Calculated properties

Crystal & Space group & Case & Theory & Remark & Result \\
\hline
SrNiF5 & C2/c & - & r²SCAN+U & has imaginary modes & most negative vibrational frequency of the lattice -23 cm⁻¹; highest phonon frequency ω$_{max}$ 709 cm⁻¹; highest long-wavelength LO phonon frequency ω$_{LO}$ 709 cm⁻¹ \\
La2MgAu4Ge3 & P-4m2 & - & DFT (r2SCAN) & - & mean imaginary part of the interband dielectric function from 800 to 2500 nm 30 \\
As$_{2}$BaCa$_{8}$P$_{4}$ & No. 1 & - & MACE-MPA-0 (machine-learned potential) & - & E$_{f}$ -1.1 eV per atom \\
Pd$_{3}$PtSe$_{8}$ & No. 12 & Se$_{i}$ (q = 0) defect, 36-atom cell & DFT (LDA) & - & N(E) within ~0.4 eV of E$_{F}$ 0.404 states/eV per atom \\